Within r²SCAN, CrTaGe (P-62m) is found to have a magnetic polarization J of 0.59 T and a spin polarisation at the Fermi level of 54 %.

Pt<sub>2</sub>Sc<sub>7</sub>Se<sub>2</sub> (Imm2) was studied in r²SCAN, where its magnetic polarization J equals 0.035 T and its spin polarisation at the Fermi level equals 6 %.